Within MACE-MPA-0 (machine-learned potential), SrAgCuSi2 (F222) is found to have a cell volume V of 385.4 Å³, a number of atoms in the cell of 20 and a volume per atom of 19.27 Å³.

Within r2SCAN+rVV10, SrPdTl2 (Cmcm) is found to have a cell volume V of 403.4 Å³ and a number of atoms in the cell of 16.

SnPb3Te4 (R3m) was studied in optB88-vdW, where its cell volume V (hexagonal axes) equals 878.9 Å³ and its number of formula units Z equals 3.

Within DFT-LDA, IrRhCdGa (F-43m) is found to have a cell volume V of 233.2 Å³ and a number of formula units Z of 4.

SiO2 (Cc) was studied in Tersoff (force field), where its cell volume V (Z = 8) equals 379.4 Å³ and its volume per atom equals 15.81 Å³.

Within MACE-MPA-0+D3(BJ) (machine-learned potential), ZrTiN2Cl2 (Pmm2) is found to have a cell volume V of 110.0 Å³ and a number of formula units Z of 1.

Within HSE06+D3(BJ), ZrTiS4Br4 (C2) is found to have a cell volume V of 479.6 Å³ and a number of atoms in the cell of 20.

Within HSE12s, TaW2Ti (Pm) is found to have a cell volume V (4 atoms) of 65.60 Å³ and a volume per atom of 16.40 Å³.

fluorite-type CoSi2 (Fm-3m) was studied in GGA-PBE, where its cell volume V (Z = 4) equals 155.1 Å³ and its volume per atom equals 12.92 Å³.

ordered Ge0.25Si0.75 (I-42d) was studied in MACE-MPA-0 (machine-learned potential), where its cell volume V equals 337.5 Å³, its number of atoms in the cell equals 16 and its volume per atom equals 21.09 Å³.

Sc4Au3In (R-3m) was studied in PET-MAD-S 1.6 (machine-learned potential), where its cell volume V (hexagonal axes) equals 483.4 Å³ and its number of formula units Z equals 3.

WGeSi (Fdd2) was studied in GGA-PBEsol, where its cell volume V (24 atoms) equals 339.3 Å³.

α-Sn was studied in MS2, where its cell volume V (8 atoms) equals 277.6 Å³.

Al4Pb (I4/m) was studied in GGA-PBEsol, where its cell volume V equals 196.7 Å³ and its number of formula units Z equals 2.

SnSi7 (Cm) was studied in GGA-PBE, where its cell volume V equals 353.6 Å³ and its number of formula units Z equals 2.

HfTe3 (P21/m) was studied in r2SCAN+rVV10, where its cell volume V (8 atoms) equals 232.9 Å³.